Simulation summary

Crystal, Symmetry, Functional, Result
CaNb2F12 (calcium niobium fluoride), "C2, no. 5", r2SCAN+rVV10 and r2SCAN, largest longitudinal e 0.06 C/m²; largest longitudinal d 4.8 pC/N; largest shear d 13.5 pC/N; size of hydrostatic d 0.4 pC/N; largest longitudinal g 90.5 mV m/N; largest thickness coupling k2 0.2 %
ordered Mg0.5Hg0.5SiP2, "I-4, no. 82", DFT (r2SCAN), largest longitudinal e 0.17 C/m²; largest longitudinal d 1.7 pC/N; largest shear d 3.7 pC/N; size of hydrostatic d 0.0 pC/N; largest longitudinal g 14.7 mV m/N; largest thickness coupling k2 0.2 %
ordered Mg0.5Zn0.5S, "P-4m2, no. 115", DFT (r2SCAN), largest longitudinal e 0.27 C/m²; largest longitudinal d 3.6 pC/N; largest shear d 6.9 pC/N; size of hydrostatic d 0.0 pC/N; largest longitudinal g 53.3 mV m/N; largest thickness coupling k2 0.9 %
chalcopyrite cadmium silicon arsenide, -, DFT (r2SCAN), largest longitudinal e 0.07 C/m²; largest longitudinal d 0.6 pC/N; largest shear d 2.9 pC/N; size of hydrostatic d 0.0 pC/N; largest longitudinal g 5.2 mV m/N; largest thickness coupling k2 0.0 %
InGeAsS, P3m1, r2SCAN+rVV10 and r2SCAN, largest longitudinal e 0.20 C/m²; largest longitudinal d 8.3 pC/N; largest shear d 6.8 pC/N; size of hydrostatic d 6.4 pC/N; largest longitudinal g 109 mV m/N; largest thickness coupling k2 1.9 %
AgIn4AlTe8 (silver indium aluminum telluride), "P-42m, no. 111", r2SCAN+rVV10 and r2SCAN, largest longitudinal e 0.19 C/m²; largest longitudinal d 4.8 pC/N; largest shear d 8.9 pC/N; size of hydrostatic d 0.0 pC/N; largest longitudinal g 44.5 mV m/N; largest thickness coupling k2 0.6 %
Cu4In3AlSe8, P1, DFT (r2SCAN), largest longitudinal e 0.13 C/m²; largest longitudinal d 1.8 pC/N; largest shear d 3.9 pC/N; size of hydrostatic d 0.0 pC/N; largest longitudinal g 15.9 mV m/N; largest thickness coupling k2 0.1 %
GdY15O24, C2, r2SCAN and HSE06, largest longitudinal e 0.02 C/m²; largest longitudinal d 0.1 pC/N; largest shear d 0.1 pC/N; size of hydrostatic d 0.1 pC/N; largest longitudinal g 0.8 mV m/N; largest thickness coupling k2 0.0 %
ordered Hf0.875Zr0.125O2, "P1, no. 1", DFT (r2SCAN), largest longitudinal e 1.38 C/m²; largest longitudinal d 3.0 pC/N; largest shear d 6.7 pC/N; size of hydrostatic d 7.1 pC/N; largest longitudinal g 15.9 mV m/N; largest thickness coupling k2 2.6 %
CaCo3(CO3)4, "P1, no. 1", r2SCAN+U and HSE06, largest longitudinal e 0.49 C/m²; largest longitudinal d 7.5 pC/N; largest shear d 17.6 pC/N; size of hydrostatic d 0.9 pC/N; largest longitudinal g 86.0 mV m/N; largest thickness coupling k2 1.4 %
V9S8 (vanadium sulfide), "P1, no. 1", r2SCAN+U and HSE06, largest longitudinal e 1.81 C/m²; largest longitudinal d 21.5 pC/N; largest shear d 37.8 pC/N; size of hydrostatic d 6.6 pC/N; largest longitudinal g 68.6 mV m/N; largest thickness coupling k2 8.5 %
Li4Al3Si3O12Cl, "P-43n, no. 218", DFT (r2SCAN), largest longitudinal e 0.24 C/m²; largest longitudinal d 2.6 pC/N; largest shear d 4.5 pC/N; size of hydrostatic d 0.0 pC/N; largest longitudinal g 56.0 mV m/N; largest thickness coupling k2 1.0 %
C8H8Cl2CoN4, I4122, r2SCAN+rVV10 and HSE06, largest longitudinal e 0.00 C/m²; largest longitudinal d 0.0 pC/N; size of hydrostatic d 0.0 pC/N; largest longitudinal g 0.0 mV m/N; largest thickness coupling k2 0.0 %; largest shear thickness coupling k2 0.1 %